{"compound": "Rb2PdH6", "space_group": "Fm-3m", "system": "-1.6% uniaxial strain along [110]", "method": "HSE06+BSE", "refractive index at 589 nm with excitons": 1.973}
{"compound": "strontium zinc oxide (SrZnO2)", "space_group": "#62", "method": "r2SCAN meta-GGA", "hole mass (along a) [m_e]": 0.84, "hole mass (along b) [m_e]": 7.0, "hole mass (along c) [m_e]": 44}
{"compound": "CuSc3As2Te2", "space_group": "P-4m2", "method": "GGA-PBEsol", "elastic Debye temperature [K]": 134.5}
{"compound": "ordered Ba0.5Ca0.5MgAu2", "space_group": "#166", "method": "r2SCAN meta-GGA", "states at the Fermi level per eV per atom of its element (Ba 5d)": 0.79, "states at the Fermi level per eV per atom of its element (Ca 3d)": 0.38, "states at the Fermi level per eV per atom of its element (Au 5d)": 0.041}
{"compound": "Mg2PN3", "space_group": "#36", "system": "(100)-plane biaxial strain: +2%", "method": "r2SCAN meta-GGA", "lowest optical phonon at the zone centre (negative if imaginary) [cm⁻¹]": 229.7, "mean electronic relative permittivity": 4.004, "long-wavelength refractive index (mean over directions)": 2.001}
{"compound": "NbWMoC3", "space_group": "Amm2", "method": "PET-MAD-S 1.6 (machine-learned potential)", "remark": "without LO-TO splitting", "highest zone-center phonon [cm⁻¹]": 586}
{"compound": "lanthanum copper sulfide (LaCuS2)", "space_group": "#51", "method": "GGA-PBEsol", "lowest optical phonon at the zone centre (negative if imaginary) [cm⁻¹]": 26.76}
{"compound": "Li2MoO3(TeO3)", "space_group": "#14", "method": "r2SCAN meta-GGA", "elastic constant (C46) [GPa]": -0.4}
{"compound": "barium scandium bismuth arsenide (Ba2Sc2Bi2As)", "space_group": "#139", "method": "r2SCAN+rVV10", "formation energy [eV per atom]": -1.15}
{"compound": "Y3Cu4Au2", "space_group": "C2/m", "method": "r2SCAN meta-GGA", "interband ε2 (0.5 eV)": 81, "interband ε2 (0.75 eV)": 55, "interband ε2 (1 eV)": 41, "interband ε2 (1.25 eV)": 25, "interband ε2 (1.5 eV)": 19, "interband ε2 (2 eV)": 8.3}
{"compound": "YCo(CN)6", "space_group": "#194", "method": "r2SCAN meta-GGA", "energy above hull [meV/atom]": 235, "cohesive energy [eV/atom]": 6.08, "density [g/cm³]": 1.63}
{"compound": "Mg-Mn-Ru-Ga compound MgMnRu4Ga2", "space_group": "#123", "system": "pressurized to 2.5 GPa", "method": "PET-OMat-S (machine-learned potential)", "volume [Å³ per atom]": 13.7}
{"compound": "silver platinum oxide (AgPtO2)", "space_group": "#10", "system": "hydrogen interstitial defect", "method": "r2SCAN with HSE06 band edges", "remark": "further charges may be stable", "transition level above valence band (+1/-1) [eV]": 1.55, "transition level below conduction band (+1/-1) [eV]": 0.10}
{"compound": "Ba5Re3O15Cl", "space_group": "P63cm", "method": "HSE06 hybrid DFT", "theoretical least direct gap [eV]": 4.14, "theoretical band gap with spin-orbit coupling [eV]": 4.09, "theoretical least direct gap with spin-orbit coupling [eV]": 4.11}
{"compound": "Fe-Pt-Al compound Fe2PtAl", "space_group": "#216", "method": "r2SCAN meta-GGA", "states at the Fermi level [per eV per atom]": 0.47}
{"compound": "C15H14Br2O4", "space_group": "#2", "method": "r2SCAN+rVV10", "hole mass (at 13° from b) [m_e]": 11, "hole mass (along a) [m_e]": 15}
{"compound": "calcium palladium silicide (CaPdSi3)", "space_group": "#107", "method": "r2SCAN meta-GGA", "plasma frequency [eV]": 5.07, "rms Fermi velocity [×10⁵ m/s]": 7.76, "resistivity times mean free path [×10⁻¹⁶ Ω m²]": 15.7, "lowest plasma frequency [eV]": 4.10, "highest plasma frequency [eV]": 5.49, "resistivity times mean free path along best axis [×10⁻¹⁶ Ω m²]": 14.0}
{"compound": "tantalum molybdenum oxide (TaMo2O6)", "space_group": "#102", "method": "HSE06 hybrid DFT", "theoretical least direct gap [eV]": 1.31}
{"compound": "calcium iron phosphide (CaFe2P2)", "space_group": "#139", "system": "(001) slab, Ca-terminated, with P beneath and, on the other side, P-terminated, with 2 Fe beneath", "method": "r2SCAN meta-GGA", "mean surface energy [J/m²]": 1.18, "mean tensile surface stress averaged over directions [N/m]": -0.2}
{"compound": "Ta-Mn-Pt compound TaMn3Pt12", "space_group": "#123", "method": "r2SCAN meta-GGA", "resistivity times mean free path along worst axis [×10⁻¹⁶ Ω m²]": 18.5, "spin polarisation of current [%]": -3}
{"compound": "scandium titanium antimonide (ScTi2Sb)", "space_group": "#63", "method": "r2SCAN meta-GGA", "mean Bader charge (Sc) [e]": 1.43, "mean Bader charge (Ti) [e]": 0.31, "mean Bader charge (Sb) [e]": -2.06}
{"compound": "ordered Mg0.2Hg0.8S", "space_group": "#156", "system": "ordering with P3m1 symmetry, 10% of pairs unlike", "method": "HSE06 hybrid DFT", "theoretical band gap [eV]": 0.73}
{"compound": "VCo8", "space_group": "I4/mmm", "method": "r2SCAN meta-GGA", "site moments (V) [μB]": -1.46}
{"compound": "Hf4ZnC2Bi", "space_group": "#187", "method": "r2SCAN meta-GGA", "remark": "metallic, and in good metals electrons carry most of the heat", "bulk over shear modulus": 1.77, "longitudinal sound speed [km/s]": 4.35, "transverse sound speed [km/s]": 2.47, "mean sound speed [km/s]": 2.75, "Debye temperature [K]": 317, "minimum lattice thermal conductivity [W/(m K)]": 0.78}